At the DFT (r2SCAN) level, TbHoZn2As2O2 (P4mm) shows a volume of the conventional unit cell of 136.8 Å³ and a number of atoms in the cell of 8.

At the DFT (LDA) level, In2PAs (Cm) shows a cell volume (24 atoms) of 629.9 Å³ and a volume per atom of 26.24 Å³.

At the DFT (PBE) level, Pd₂O₃ (R-3c, No. 167) shows a unit cell volume (hexagonal axes) of 351.3 Å³ and a number of formula units Z of 6.

At the r2SCAN+D3(BJ) level, Ti₂SSeTe₂ (R3m, No. 160) shows a unit cell volume (hexagonal axes) of 430.5 Å³ and a number of formula units Z of 3.

At the DFT (PBEsol) level, AuNi3Sn4 (P2/m) shows a volume of the conventional unit cell (8 atoms) of 144.1 Å³.

At the DFT (r2SCAN) level, HgPbS (P3m1, No. 156) shows a unit cell volume (3 atoms) of 87.17 Å³.

At the r2SCAN+D3(BJ) level, HfZrSnS2Se4 (Cm) shows a unit cell volume of 884.2 Å³ and a number of formula units Z of 4.

At the PBE+D3(BJ) level, HfTaSSe₃ (Cm, No. 8) shows a unit-cell volume (Z = 2) of 261.7 Å³.